| formula | symmetry | case | method | remark | result |
|---|---|---|---|---|---|
| C₈H₁₆CuN₆O₇ | P1̄ | - | r2SCAN+rVV10 | - | energy above hull 167 meV/atom; cohesive energy 4.49 eV/atom; density 1.79 g/cm³ |
| AlCo2 | Fd-3m | - | RPA@PBEsol | doubtful: it includes the strain energy of another functional's geometry | formation energy -0.08 eV/atom |
| RuTi₂Zr | P4/mmm | - | r²SCAN | - | permittivity at 633 nm (ε1) 0.41; permittivity at 633 nm (ε2) 29 |
| Mo₂Ta₅Pd₂N₆ | R3m | - | r2SCAN+rVV10 | - | formation energy -1.03 eV/atom |
| ZnHgS₂ | Cm | - | r²SCAN | signs depend on the cell's orientation | piezoelectric strain coefficient (d11) 7.0 pC/N; piezoelectric strain coefficient (d12) -2.9 pC/N; piezoelectric strain coefficient (d13) -3.9 pC/N; piezoelectric strain coefficient (d15) 7.0 pC/N; piezoelectric strain coefficient (d24) -12.1 pC/N; piezoelectric strain coefficient (d26) -6.4 pC/N |
| YGa₂(101̄1)/LaSF(001) stack | - | - | r2SCAN+rVV10 | this method failed a lab check: work of separation | work of separation 1.15 J/m² |
| SnCuAgY | F4̄3m | in the unit cell of YAgCuPb | HSE06 | doubtful | mean Fermi velocity 9.819 10⁵ m/s |
| Sc₃Y₅S₈ | R3̄m | - | r²SCAN | - | plasma frequency 5.94 eV; rms Fermi velocity 7.46 ×10⁵ m/s; resistivity times mean free path 10.9 ×10⁻¹⁶ Ω m²; lowest plasma frequency 5.93 eV; highest plasma frequency 5.98 eV; resistivity times mean free path along best axis 10.9 ×10⁻¹⁶ Ω m² |
| Hf₂Cs₂O₅ | C2/m | - | r²SCAN | - | shear modulus 26 GPa; Young's modulus 69 GPa |
| LaCaSrSbO₆ | Pc | T/K = 300 | r²SCAN | - | median free path (heat carriers) 54 nm; median speed (heat carriers) 3.2 km/s; median lifetime (heat carriers) 12 ps |
| Ta₃RhBa₃Rb₂O₁₃ | Cmcm | - | r2SCAN+rVV10 | - | volume 14.3 Å³/atom |
| zinc-blende GaN | F-43m | N on Ga's site, in the growth that favours it most | r2SCAN with HSE06 band edges | - | formation energy with Fermi level at valence band top (charge +1) 7.45 eV; formation energy with Fermi level at valence band top (charge 0) 8.94 eV; formation energy with Fermi level at valence band top (charge -1) 11.37 eV; formation energy with Fermi level at valence band top (charge -2) 15.17 eV |
| Ga₆InAs₇ | R3m | (0001) plane strained biaxially by -1.6% | evGW0@r2SCAN | - | calculated band gap 1.21 eV |
| wurtz-stannite GaCd₂AgS₄ | - | - | r²SCAN | - | electronic permittivity 5.70; lowest optical vibration at Γ 36 cm⁻¹; highest vibration at Γ, with the longitudinal shift 367 cm⁻¹; mean frequency of the polar vibrations 213 cm⁻¹ |
| Hg₆TeSe₅ | P1 | - | PBEsol | - | volume 26.1 Å³/atom |
| Hf₂C | R3̄m | - | r²SCAN | - | density 12.51 g/cm³; energy above competing phases 37 meV/atom; cohesive energy 7.57 eV/atom; states at Fermi level 0.65 per eV per atom |
| CrB-type TaB | - | T/K = 600 | r²SCAN | metallic, and in good metals electrons carry most of the heat; by r2SCAN, their part is 81 W/(m K) at 300 K; the lattice part leaves out scattering by electrons, so may be too high | lattice thermal conductivity 52 W/(m K); isotopically pure lattice thermal conductivity 53 W/(m K); lattice thermal conductivity in 100 nm grains 27 W/(m K); lattice thermal diffusivity 15 mm²/s; isochoric heat capacity 3.39 MJ/(m³ K); heat capacity weighted anharmonic linewidth percent of frequency 0.63 |
| Ta2CTe2 | R-3m | - | r2SCAN+rVV10 | - | interband ε2 (3 eV) 15; interband ε2 (5 eV) 10 |
| MgZr3Zn2NiAl2 | Amm2 | - | AM05 | - | volume 17.0 Å³/atom |
| Ba₃Si₂As₄ | C2/c | (001) surface, 6.5 Å thick layer | HSE06 | - | mean distance to the nearest neighbour 2.627 Å; distance between the film's outermost nuclei 3.526 Å; shortest distance between two atoms 2.283 Å |
| KCdUTe3 | P21/m | - | r2SCAN+rVV10 | - | field gradient Vzz (K) 0.96 ×10²¹ V/m²; field gradient's asymmetry (K) 0.07; quadrupole coupling size (K) 1.41 MHz; highest NQR line (K) 0.703 MHz; field gradient Vzz (Cd) -3.62 ×10²¹ V/m²; field gradient's asymmetry (Cd) 0.50 |
| NdClF₂ | Cmcm | - | r²SCAN | - | distance to the next valence band 0.53 eV |
| ZnAu₂SrSi | I4̄m2 | - | r²SCAN | - | quadrupole coupling size (Zn) 7.82 MHz; highest NQR line (Zn) 2.35 MHz; field gradient Vzz (Si) -1.35 ×10²¹ V/m²; field gradient's asymmetry (Si) 0.00 |
| NiC₆N₂H₄Br₂ | Pmc2₁ | (100) surface, outermost layer a half layer of Br, subsurface NiC₆N₂H₄, from the bulk band edges | HSE06 | - | surface electron affinity 4.34 eV |
| BiGa₂Au₂ | I4/mmm | - | r²SCAN | - | resistivity times mean free path along worst axis 14.1 ×10⁻¹⁶ Ω m² |
| Fe₂CoRbCl₈ | P1̄ | - | r²SCAN | - | Curie temperature 110 K; mean field temperature 193 K; Curie Weiss temperature -133 K; magnon bandwidth 47 meV |
| CrBr₂F₂ | Cmmm | - | HSE06 | - | sizes of the largest moments within atomic spheres (Cr) 2.45 μB; sizes of the largest moments within atomic spheres (Br) 0.23 μB |
| VMo₃Te₂Se₆ | Pm | - | r2SCAN+D3(BJ) | - | density of states within about 0.4 eV of the Fermi level 0.401 states/eV per atom |
| CuMnSbS4 | Imma | - | r²SCAN | - | electrons per atom (filled shells, Sb 5p) 2.4; electrons per atom (filled shells, S 3p) 4.7; band centre from the Fermi level (filled shells, S 3p) -3.73 eV |
| C₅H₅Ag₂Cl₂NS | P2₁/c | - | HSE06 | - | calculated band gap 2.76 eV |
| Hf2TlH | P4/nmm | - | r²SCAN | - | volume 18.2 Å³/atom |
| NpCdTlCl₆ | P3̄1c | - | r2SCAN+rVV10 shifted to the HSE06 gap | - | refractive index at 589 nm (across c) 1.84; refractive index at 589 nm (along c) 1.80 |